Ta3Nb2Bi intermetallic (space group Cmmm) by mBEEF → volume of the conventional unit cell 220.7 Å³, number of formula units Z 2
V2MoRe intermetallic (space group F-43m) by r²SCAN → conventional cell volume 226.2 Å³, number of atoms in the cell 16
MnAl5Cd intermetallic (space group Ama2) by GGA-PBEsol → unit-cell volume (28 atoms) 446.1 Å³, volume per atom 15.93 Å³
ordered Mg0.5Zn0.5O (space group C2/m) by r2SCAN+D3(BJ) → unit cell volume (16 atoms) 150.2 Å³
Hf4Te5S3 (space group Cm) by rVV10 → conventional cell volume 687.5 Å³, number of formula units Z 2, volume per atom 28.64 Å³
ordered CuIn0.5Ga0.5Se2 (space group I-4) by r2SCAN+D3(BJ) → conventional cell volume 388.3 Å³, number of atoms in the cell 16, volume per atom 24.27 Å³
Be4SnS4 (space group P-3m1) by r2SCAN+rVV10 → cell volume 168.7 Å³, number of atoms in the cell 9, volume per atom 18.74 Å³
strontium lead iodide SrPbI4 (space group Imma) by r2SCAN+rVV10 → volume of the conventional unit cell 1082 Å³, number of atoms in the cell 24, volume per atom 45.09 Å³
Sr2OIBr (space group Ima2) by vdW-DF-cx → cell volume V (Z = 4) 585.7 Å³
lanthanum manganese iron sulfide La3MnFeS7 (space group P63) by r²SCAN → cell volume 549.1 Å³, number of formula units Z 2
MgAlInS2Te2 (space group C2) by PBEsol+D3(BJ) → volume of the conventional unit cell 379.3 Å³, number of formula units Z 2
rubidium lithium barium fluoride Rb2Li2BaF7 (space group I4/mmm) by r²SCAN → volume of the conventional unit cell 352.1 Å³, number of atoms in the cell 24
YRe2SiC (space group Cmcm) by rSCAN → conventional cell volume (Z = 4) 310.1 Å³, volume per atom 15.50 Å³
barium zinc oxysulfide (BaZnOS) (space group Cmcm) by r²SCAN → volume of the unit cell 312.5 Å³, number of formula units Z 4
CaLaIr intermetallic (space group P3m1) by TPSS → unit cell volume 98.41 Å³, number of atoms in the cell 3
Y3CoNi2Al3 intermetallic (space group P-62m) by GGA-PBEsol → unit cell volume 157.8 Å³, number of formula units Z 1
CoPt2Ni intermetallic (space group Pmmm) by GGA-PBE → unit-cell volume (Z = 1) 53.72 Å³, volume per atom 13.43 Å³
neodymium tungsten silicide NdW6Si2 (space group I4/mmm) by r²SCAN → volume of the unit cell (18 atoms) 320.0 Å³
C5FeO5 (space group C2/c) by HSE06+D3 → unit-cell volume (Z = 4) 700.0 Å³
mercuric sulfate (HgSO4) (space group Pmn21) by r2SCAN+D3 → unit cell volume (12 atoms) 151.8 Å³
scandium aluminum nitride ScAlN2 (space group P3m1) by rev-vdW-DF2 → unit-cell volume 49.77 Å³, number of formula units Z 1, volume per atom 12.44 Å³
ordered Nb3Al0.5Ga0.5 (space group Pm-3) by r²SCAN → cell volume V 138.0 Å³, number of atoms in the cell 8, volume per atom 17.25 Å³
cobalt iridium silicide CoIrSi2 (space group P21) by PET-OMat-S (machine-learned potential) → unit cell volume 98.52 Å³, number of formula units Z 2
LiNbTeO6 (space group R3) by PET-OMat-S (machine-learned potential) → cell volume V (hexagonal axes) 320.2 Å³, number of formula units Z 3
SrAuSF (space group P4/nmm) by PET-MAD-S 1.6 (machine-learned potential) → cell volume (8 atoms) 152.8 Å³, volume per atom 19.10 Å³
Sc3Pt2Ag intermetallic (space group P4/mmm) by mBEEF → cell volume V 110.5 Å³, number of formula units Z 1, volume per atom 18.42 Å³
δ′-LiAl3 (space group Pm-3m) by PBE+D3 → unit cell volume (Z = 1) 63.14 Å³
VGeBi (space group I4mm) by GGA-PBEsol → conventional cell volume 112.6 Å³, number of atoms in the cell 6, volume per atom 18.76 Å³
Ni8AuInSn2 intermetallic (space group P3m1) by SevenNet-l3i5 (machine-learned potential) → cell volume V 166.5 Å³, number of formula units Z 1
Cd4Se3Te (space group Cm) by Stillinger-Weber (force field) → unit cell volume 466.8 Å³, number of formula units Z 2
magnesium cadmium sulfide Mg2Cd3S5 (space group I-4m2) by GGA-PBEsol → unit cell volume 477.0 Å³, number of formula units Z 2, volume per atom 23.85 Å³
MoNi2Ag intermetallic (space group P4/mmm) by GGA-PBEsol → volume of the conventional unit cell (Z = 1) 52.43 Å³